Computed values

Crystal, Symmetry, Method, Cell volume [Å³], Number of atoms in the cell
RbY2AgS4, Cmcm, r2SCAN+rVV10, 777.6, 32